Simulation summary

Rb₃AsBr₆ in #14 | r²SCAN+SOC | valence-band spin splitting Δv: 0.00 meV | valence-band spin-splitting constant: 0.00 eV Å | conduction-band spin splitting: 0.00 meV | conduction band spin splitting parameter αc: 0.00 eV Å
TiFe6P4 in P-6m2 | r²SCAN+SOC | μ_orb of Ti (spins ∥ c): -0.005 μB | local orbital moment on Ti for spin quantisation along the a axis: -0.003 μB
CsRbVSe₃ in #12 | r²SCAN+rVV10 | Rb quadrupolar coupling constant CQ (absolute value): 6.77 MHz | highest Rb NQR frequency: 3.74 MHz | Vzz at the V nucleus: 5.30 ×10²¹ V/m² | η of the EFG at V: 0.65 | V quadrupolar coupling constant CQ (absolute value): 6.67 MHz | highest V NQR frequency: 1.36 MHz
NaSrInBr₆ in #163 | r²SCAN+rVV10 | In–Br nearest-neighbor distance: 2.70 Å | Na–Br nearest-neighbor distance: 2.98 Å | Sr–Br nearest-neighbor distance: 3.03 Å
Ba2TmNbO6 in Fm-3m | DFT-r2SCAN | O 2p electron count per atom (filled states): 5.1 | VBM-referenced center of mass of the occupied O 2p partial DOS: -1.69 eV
Ga₂TeS in #160, -3% uniaxial deformation along [11̄00], cell otherwise fixed | HSE06+D3 | calculated direct gap Eg,dir: 1.256 eV | E_strained − E_unstrained: 7.147 meV per atom | uniaxial stress σ (positive in tension): -2.827 GPa
Mg₃Ir₂RhIn₃ in #189 | SevenNet-0 (machine-learned potential) | Voigt–Reuss–Hill shear modulus: 26.58 GPa | VRH-averaged elastic modulus E: 72.98 GPa | single-crystal elastic constant C11: 152.9 GPa | single-crystal elastic constant C12: 92.43 GPa | single-crystal elastic constant C13: 72.08 GPa | single-crystal elastic constant C33: 107.8 GPa
(0001)-oriented BaPt₃ surface in #166 | DFT-r2SCAN | work function Φ: 1.55 eV
HfTa3C2 in P-3m1 | r²SCAN, at 300 K with vibrations | phonon-corrected volume V at room temperature from the r2SCAN meta-GGA: 14.45 Å3/atom
Co₂Si(P₂O₇)₂ in #15 | r²SCAN+U | VB1–VB2 splitting in the spin channel of the VBM: 0.11 eV
Mg₂SiO₄ in #164, +3% biaxial strain parallel to (0001), zero out-of-plane strain | DFT-PBEsol | min. optical phonon freq. at Γ (imag. as negative): 149.4 cm⁻¹ | mean clamped-ion dielectric constant: 2.885 | isotropically averaged refractive index n(λ → ∞): 1.699 | signed birefringence (nε − nω): 0.018 [experiment: unstrained Mg2SiO4 (forsterite): refractive index 1.67 (at 589 nm, single value for birefringent crystal); unstrained Mg2SiO4 (forsterite, Pnma): size of the birefringence 0.035 (at 589 nm, gamma minus alpha)]
Sr₂SnO₄ in #138 | DFT-r2SCAN | C11: 169 GPa | C12: 95.2 GPa | C13: 90.8 GPa | C33: 221 GPa | C44: 59.6 GPa | C66: 80.3 GPa
Ca₄Ni in #221 | DFT-r2SCAN | plasma frequency ωp: 3.34 eV | RMS Fermi velocity: 4.74 ×10⁵ m/s | ρλ: 22.3 ×10⁻¹⁶ Ω m²
MgTi2VO6 in R3 | r²SCAN+U | lattice vibrational free energy at 50 K: 71 meV per atom | lattice vibrational free energy at 100 K: 71 meV per atom | lattice vibrational free energy at 200 K: 65 meV per atom | lattice vibrational free energy at 298 K: 53 meV per atom | lattice vibrational free energy at 600 K: -21 meV per atom | lattice vibrational free energy at 1000 K: -173 meV per atom
RhPdZn₆ in #69 | DFT-r2SCAN | Vzz at the Rh nucleus: 3.65 ×10²¹ V/m² | η of the EFG at Rh: 0.99 | Vzz at the Pd nucleus: -7.14 ×10²¹ V/m² | η of the EFG at Pd: 0.16 | Pd quadrupolar coupling constant CQ (absolute value): 114 MHz | highest Pd NQR frequency: 34.0 MHz
MgGa₂Te₄ in #97, at p = 2 GPa | DFT-PBEsol | R(589 nm): 47.74 % | refractive index at 589 nm: 4.631 | Im(ñ) at 589 nm: 1.932 | refractive index at 193 nm: 1.176 | Im(ñ) at 193 nm: 2.314